| crystal | space group | method | remark | result |
|---|---|---|---|---|
| Pt3TeSe3 | R3m, no. 160 | vdW-DF3-opt2 | - | net moment 0.00 μB/formula unit |
| Mn2RuGa | P4/mmm, no. 123 | WC | not the ground state | net moment per formula unit 4.62 μB |
| RbGaO2 | Pbca, no. 61 | r2SCAN | - | magnetic moment 0.00 μB per formula unit |
| BaIrBiF | P4/nmm, no. 129 | r2SCAN | - | total magnetic moment per formula unit 0.00 μ_B |
| VCrF6 | R-3, no. 148 | HSE06 | - | magnetic moment 5.00 μB per formula unit |
| cubic perovskite LaFeO3 | - | r²SCAN+SOC | another spin order may be lower | magnetic moment per formula unit 4.25 μB |
| K2TcI6 | I4/m, no. 87 | r²SCAN+rVV10 | - | total spin moment 0.00 μB/formula unit |
| RbTiSn2Cl8 | P-1, no. 2 | r²SCAN+U+rVV10 | - | total magnetic moment 1.00 μB/formula unit |
| Ba2NbRuO6 | Fm-3m, no. 225 | PBE | - | magnetic moment 1.00 μB/formula unit |
| CaAu10Al2 | Fmmm, no. 69 | r2SCAN | - | total spin moment per formula unit 0.00 μB |
| SnVO2 | R-3m | r2SCAN | the magnetic order is undecided | total magnetic moment 0.00 μB/formula unit |
| Ba2SrAl2N4 | Pnn2, no. 34 | r2SCAN | - | total magnetic moment 0.00 μB/formula unit |